Mg2GaSbO6 (space group R3)
functional: AMSET without the carriers' screening of phonons (r²SCAN's bands fitted to HSE06's, with spin-orbit coupling)
electron mobility at 900 K (AMSET): 12 cm2/V·s
peak n-type thermoelectric power factor S²σ at 900 K from AMSET: 2.3 μW/(cm K²)
AMSET thermopower at n = 10¹⁹ cm⁻³ and T = 900 K: -283 μV/K
zT_max (n-type, 900 K, assumed κ_lat): 0.17
second-best-axis μ_n at 900 K computed with AMSET: 12 cm2/V·s
inverse electron lifetime due to polar phonons in the impurity-free crystal at 900 K: 364.8 per ps